1. YPt₂/c-BN (110) stack: r²SCAN interface energy E_int 3.53 J m⁻²
2. VO₃H (P2₁/m, monoclinic): HSE theoretical smallest valence-to-conduction band separation at the same k-point 3.61 eV, theoretical Eg^SOC 3.45 eV
3. TlAc(SeO₄)₂ (C2/m, monoclinic): r²SCAN EFG tensor eigenvalue Vzz for Tl -9.26 ×10²¹ V/m², thallium electric field gradient (EFG) asymmetry parameter 0.44, EFG tensor eigenvalue Vzz for Ac -50.3 ×10²¹ V/m², actinium electric field gradient (EFG) asymmetry parameter 0.24, EFG tensor eigenvalue Vzz for Se -5.46 ×10²¹ V/m², selenium electric field gradient (EFG) asymmetry parameter 0.71
4. MgFeRh₄Ga₂ (P4/mmm, tetragonal): r2SCAN + SOC spin-only magnetisation 0.48 T
5. ordered Ga₀.₅Al₀.₅Sb (I-42d, tetragonal): r²SCAN temperature derivative of the energy gap at 300 K -0.33 meV/K, energy gap shift due to zero-point motion -44 meV, total bandgap shift (zero-point + thermal) at 300 K -115 meV, band gap shift ΔEg at 300 K relative to 0 K -71 meV, Tr(ε∞)/3 12.20
6. ordered Zr₀.₅Ti₀.₅PdCuAl (P-4m2, tetragonal): GGA-PBEsol formation enthalpy -0.59 eV/atom
7. Ba₂Sn (Pnma, orthorhombic): r2SCAN + SOC SOC-induced valence-band spin splitting 0.00 meV, valence-band spin-splitting coefficient α 0.00 eV Å, spin splitting of the conduction band 0.00 meV, conduction band spin splitting parameter αc 0.00 eV Å
8. Hf₃Ni₂Zn₃ (P-62m, hexagonal): r²SCAN ρλ product along the least favorable axis 16.8 ×10⁻¹⁶ Ω m²
9. Ca2ZrIr4Ga3 (P-4m2): r²SCAN Drude plasma frequency 3.36 eV, rms Fermi velocity ⟨v_F²⟩^(1/2) 3.79 ×10⁵ m/s, ρ0λ product 18.4 ×10⁻¹⁶ Ω m², smallest intraband plasma frequency 2.28 eV, max. plasma freq. 3.79 eV, ρλ product along the best axis 15.3 ×10⁻¹⁶ Ω m²
10. SrNi12B6 (R-3m): r²SCAN electron occupation of the 3d subshell per nickel atom 8.8, barycentre of the filled part of the Ni 3d band referenced to the Fermi energy -2.42 eV, electron occupation of the 2p subshell per boron atom 2.8, barycentre of the filled part of the B 2p band referenced to the Fermi energy -4.53 eV
11. KSnSe2S (P-1): LDA (remark: doubtful: the cell and its end members may not have kept one structure) excess enthalpy over a mechanical mixture of P-1 KSnS₃ and P-1 KSnSe₃ 10.38 meV atom⁻¹
12. BaNd₂BeO₅ (P2₁/c, monoclinic): r²SCAN conduction-band effective mass at 5° from [101] 1.1 m_0, electron effective mass me* along the b direction 1.2 m_0, conduction-band effective mass at 10° from [10−1] 1.6 m_0
13. Zn₃MnTe₄ (P-43m, cubic), at 300 kelvin: r2SCAN+rVV10 cubic-to-harmonic force ratio in percent at classical thermal displacements 21, four-phonon percentage of the total scattering rate of heat-carrying phonons 23, tunnelling contribution as a percentage of thermal conductivity 2
14. Zr₄ZnC₃ (P6₃/mmc, hexagonal): r²SCAN mean Bader effective charge QB of Zr 1.82 e, mean Bader effective charge QB of Zn -1.05 e, mean Bader effective charge QB of C -2.08 e
15. CsLiSi₂O₅ (P2₁, monoclinic): r²SCAN formation enthalpy -2.80 eV/atom
16. Bi₂Te₃ (R3m, rhombohedral): HSE06 + SOC electron effective mass m* 0.25 m_0; vs measured: Bi2Te3 (tetradymite, R-3m): electron mass 0.58 m_e (density-of-states)
17. Ba₆PdAg (R-3, rhombohedral): r²SCAN C15 1.2 GPa
18. YTi₂ (R-3m, rhombohedral): r²SCAN ρλ product along [001] 24.51 10⁻¹⁶ Ω m²
19. Ni6O7 (P-1): r2SCAN+U magnetization M 0.00 Bohr magnetons per atom
20. ordered MoS₀.₅Se₁.₅, Te incorporated on the Se sublattice (Te_Se) (site 2 of 3) in a sheet, 1 out of 18: r2SCAN+D3(BJ) (remark: doubtful) E_vac − E_VBM 5.86 eV
21. Zr₄Fe₄Ge₇ (I4/mmm, tetragonal): r²SCAN electron occupation of the 4p subshell per germanium atom 3.0, barycentre of the filled part of the Ge 4p band referenced to the Fermi energy -3.60 eV
22. monoclinic CoAs₂, at 600 kelvin: r²SCAN phonon thermal conductivity 13 W/(m K), isotopically pure lattice thermal conductivity 13 W/(m K), lattice thermal conductivity at a grain size of 100 nm 8.9 W/(m K), phonon thermal diffusivity 4.9 mm²/s, CV 2.63 MJ/(m³ K), heat-capacity-weighted mean anharmonic linewidth relative to frequency (%) 0.68
23. YFe₂AsN (Cmcm, orthorhombic): r²SCAN average volume per atom 14.1 Å³/atom
24. CsErSiS₄ (P2₁2₁2₁, orthorhombic), at 600 kelvin: r2SCAN+rVV10 median mean free path of heat carriers 5.5 nm, median vg (heat carriers) 1.6 km/s, median heat-carrier lifetime 3.6 ps
25. CaZnOS (P6₃mc, hexagonal), Ca-on-Zn antisite (Ca_Zn), optimal growth conditions for forming the defect: r2SCAN with HSE06 band edges formation energy for EF in the middle of the band gap 1.42 eV
26. ordered CaSe₀.₂S₀.₈ (C2/m, monoclinic), Ca self-interstitial (Caᵢ): r2SCAN with HSE06 band edges (remark: further charges may be stable) double donor level (2+/+) above Ev 3.04 eV, double donor level (2+/+) below Ec 0.19 eV, donor level (+/0) above Ev 3.18 eV, donor level (+/0) below Ec 0.05 eV
27. Ti₁₀AuSb₅ (I422, tetragonal): r²SCAN shear elastic modulus 67.2 GPa, Young's modulus E 172 GPa, Poisson ratio (ν) 0.28, mass density 7.28 g/cm3, bulk modulus B 130 GPa, A^U 0.27
28. inverse spinel CoFe₂O₄ (Imma, orthorhombic): GGA-PBEsol unit-cell edge length a 5.847 Å, lattice parameter b 5.755 Å, c lattice constant 8.224 Å
29. Ba₂Sn₃O₈ (C2/m, monoclinic): r²SCAN average vibrational frequency of the barium atoms 108 cm⁻¹, average vibrational frequency of the tin atoms 204 cm⁻¹, average vibrational frequency of the oxygen atoms 417 cm⁻¹
30. PrSn3 (Pm-3m): r²SCAN Pr 5d partial density of states at the Fermi level per eV per Pr atom 0.58, Sn 5s partial density of states at the Fermi level per eV per Sn atom 0.11, Sn 5p partial density of states at the Fermi level per eV per Sn atom 0.50
31. BaPt₂Si₂ (C2/c, monoclinic): r²SCAN absorption cross section per unit volume of a small sphere in water from 400 to 700 nm 19 μm²/μm³, absorption cross section per unit volume of a small sphere in water from 700 to 1350 nm 6.0 μm²/μm³
32. CaLa₅Se₈ (I-4, tetragonal): r2SCAN+rVV10 Ca 3d partial density of states at the Fermi level per eV per Ca atom 0.19, La 5d partial density of states at the Fermi level per eV per La atom 1.00, La 4f partial density of states at the Fermi level per eV per La atom 0.33, Se 4p partial density of states at the Fermi level per eV per Se atom 0.065